compound	symmetry	system	experiment	method	remark	result
Ho5Bi3	Pnma	-	-	r2SCAN+rVV10	4f levels left out	energy above the ground-state hull 0.0 meV/atom; density of states at the Fermi level 0.65 per eV per atom; bare linear specific-heat coefficient γ_b 12.32 mJ/(mol K²); theoretical density 10.66 g/cm3; heat of formation with spin-orbit effects included -0.831 eV/atom
Zn2As2O7	C2/c	-	-	r2SCAN, quasi-harmonic to first order, at constant pressure, with the electrons' part, if any	-	heat capacity at constant pressure at 300 K (r2SCAN) 204 J/(mol K)
CoNi2Cu2	C2	-	-	PBEsol+DMFT	-	Sommerfeld coefficient 95.35 mJ/(mol K²)
SrGaF6	Fm-3m	-	-	r2SCAN	-	energy above the ground-state hull 187 meV/atom; cohesive energy of the solid 4.13 eV/atom; density of states at the Fermi level 1.35 per eV per atom; bare linear specific-heat coefficient γ_b 25.36 mJ/(mol K²); theoretical density 2.85 g/cm3
Cu3S2	R32	-	-	r2SCAN	-	energy above the ground-state hull 46 meV/atom; cohesive energy of the solid 3.74 eV/atom; density of states at the Fermi level 0.54 per eV per atom; bare linear specific-heat coefficient γ_b 6.35 mJ/(mol K²); theoretical density 5.60 g/cm3
glassy Fe60Co8B20P12	-	-	-	r2SCAN	a learned potential made the glass	S_vib(300 K) 2.90 k_B per atom; energy of zero-point motion 51.2 meV/atom
MgInGa4	Immm	-	-	r2SCAN	-	energy above the ground-state hull 83 meV/atom; cohesive energy of the solid 2.57 eV/atom; density of states at the Fermi level 0.34 per eV per atom; bare linear specific-heat coefficient γ_b 4.74 mJ/(mol K²); theoretical density 5.71 g/cm3
Hf2Mn3Fe	R-3m	-	-	PBEsol+DMFT	-	Sommerfeld coefficient 46.878 mJ/(mol K²)
YZrNb2Ge2	P4mm	-	-	PBEsol+DMFT	-	Sommerfeld coefficient 9.912 mJ/(mol K²)
Ir2CoPdSi2	P3m1	-2% (0001) biaxial strain	-	PBEsol+DMFT	-	Sommerfeld coefficient 32.682 mJ/(mol K²)
Sc4Pd2Zn	R-3m	-	-	r2SCAN	-	energy above the ground-state hull 83 meV/atom; cohesive energy of the solid 4.26 eV/atom; density of states at the Fermi level 0.61 per eV per atom; bare linear specific-heat coefficient γ_b 10.08 mJ/(mol K²); theoretical density 5.47 g/cm3
Pd	-	-	-	r2SCAN	-	specific heat c at T = 300 K 0.241 kJ/(kg K); electronic part of the specific heat 1.1 J/(mol K)
SnP3	R-3m	-	-	r2SCAN	-	C_V at 50 K 23.2 J/(mol K); C_V at 100 K 49.6 J/(mol K); C_V at 200 K 77.6 J/(mol K); C_V at 298 K 88.4 J/(mol K); C_V at 600 K 96.8 J/(mol K); C_V at 1000 K 98.8 J/(mol K)
PdNiP	P4/nmm	(100) slab, film thickness 3.6 Å	-	PBEsol+DMFT	-	Sommerfeld coefficient 5.457 mJ/(mol K²)
BiSbTe	Pnma	-	-	r2SCAN+rVV10	-	C_V at 50 K 45.9 J/(mol K); C_V at 100 K 64.5 J/(mol K); C_V at 200 K 72.0 J/(mol K); C_V at 298 K 73.5 J/(mol K); C_V at 600 K 74.4 J/(mol K); C_V at 1000 K 74.7 J/(mol K)
RuIr3O8	Immm	-	-	r2SCAN	-	specific heat c at T = 300 K 0.263 kJ/(kg K); electronic part of the specific heat 4 J/(mol K)
D88 V5Si3	-	-	V5Si3 (I4/mcm): standard entropy 208.78 J/(mol K) (298 K)	r2SCAN	-	50 K vibrational entropy 4.8 J/(mol K); 100 K vibrational entropy 32.8 J/(mol K); 200 K vibrational entropy 106.4 J/(mol K); 298 K vibrational entropy 168.8 J/(mol K); 600 K vibrational entropy 296.0 J/(mol K); 1000 K vibrational entropy 394.4 J/(mol K)
ErMnO3	Pnma	-	-	r2SCAN+U	-	50 K vibrational entropy 6.5 J/(mol K); 100 K vibrational entropy 24.5 J/(mol K); 200 K vibrational entropy 64.5 J/(mol K); 298 K vibrational entropy 99.5 J/(mol K); 600 K vibrational entropy 175.5 J/(mol K); 1000 K vibrational entropy 236.5 J/(mol K)
Yb4Mn2Sn5	C2/m	-	-	r2SCAN	-	energy above the ground-state hull 0.0 meV/atom; cohesive energy of the solid 3.39 eV/atom; density of states at the Fermi level 0.72 per eV per atom; bare linear specific-heat coefficient γ_b 18.8 mJ/(mol K²); theoretical density 8.33 g/cm3; heat of formation with spin-orbit effects included -0.590 eV/atom
LaPtPd2Ga2	Cmmm	-	-	PBEsol+DMFT	-	Sommerfeld coefficient 7.308 mJ/(mol K²)
ordered Ba0.25Sr0.25Ca0.5Au	R-3m	-	-	r2SCAN	-	energy above the ground-state hull 77 meV/atom; cohesive energy of the solid 3.46 eV/atom; density of states at the Fermi level 0.56 per eV per atom; bare linear specific-heat coefficient γ_b 2.66 mJ/(mol K²); theoretical density 8.01 g/cm3; heat of formation with spin-orbit effects included -0.751 eV/atom
Mn11Pd21	P4/mmm	-	-	r2SCAN	-	50 K vibrational entropy 102 J/(mol K); 100 K vibrational entropy 381 J/(mol K); 200 K vibrational entropy 829 J/(mol K); 298 K vibrational entropy 1126 J/(mol K); 600 K vibrational entropy 1670 J/(mol K); 1000 K vibrational entropy 2074 J/(mol K)
Y2Fe2C3	C2/m	-	-	r2SCAN	-	energy above the ground-state hull 103 meV/atom; cohesive energy of the solid 6.00 eV/atom; density of states at the Fermi level 0.40 per eV per atom; bare linear specific-heat coefficient γ_b 6.58 mJ/(mol K²); theoretical density 5.86 g/cm3
ZrRuZn2	P4/mmm	-	-	PBEsol+DMFT	-	Sommerfeld coefficient 5.828 mJ/(mol K²)